Simulation summary

Calculations on BeGaAlSe4 (space group I-4) with r²SCAN yield a rms displacement at 298 K (Be, c) of 0.101 Å, a rms displacement at 298 K (Be, perpendicular to c) of 0.108 Å, a rms displacement at 298 K (Ga, c) of 0.096 Å, a rms displacement at 298 K (Ga, perpendicular to c) of 0.092 Å, a rms displacement at 298 K (Al, c) of 0.096 Å and a rms displacement at 298 K (Al, perpendicular to c) of 0.091 Å.